First-principles data

Zr₅NbC₆ (#12); r2SCAN; cell volume (Z = 2) 305.3 Å³
SrIr₂Ge₂ (#139); HSE06; cell volume 188.6 Å³; number of formula units Z 2
ZrTa₅Pt₂ (#115); SG4; cell volume 138.6 Å³; number of formula units Z 1
TiIrHgAl (#216); r2SCAN+D3(BJ)-ATM; volume of the conventional unit cell 254.2 Å³; number of formula units Z 4
Ga₄Se₃S (#156); PET-OMat-S+D3(BJ) (machine-learned potential); cell volume V (8 atoms) 189.5 Å³; volume per atom 23.69 Å³
Co (#225); r2SCAN; unit cell volume (4 atoms) 43.73 Å³
CeNi₄Ga (#65); r2SCAN; unit cell volume 167.5 Å³; number of atoms in the cell 12; volume per atom 13.96 Å³
gaspéite (NiCO₃); LDA+U; cell volume (hexagonal axes, 30 atoms) 249.0 Å³; volume per atom 8.302 Å³
Mg₁₇Zn₁₁Al (#8); r2SCAN; cell volume V (Z = 2) 1061 Å³; volume per atom 18.29 Å³
Cs₃LiFeO₄ (#9); r2SCAN+U; unit cell volume (36 atoms) 740.2 Å³
Cs₂LiScCl₆ (#164); r2SCAN-L; volume of the unit cell (Z = 1) 276.2 Å³; volume per atom 27.62 Å³
anti-CdI2-type Ag₂F; PET-MAD-S 1.6 (machine-learned potential); volume of the conventional unit cell (3 atoms) 44.51 Å³; volume per atom 14.84 Å³